HSE predicts that Mg2As2O5 (P-1) has a calculated Eg of 4.20 eV.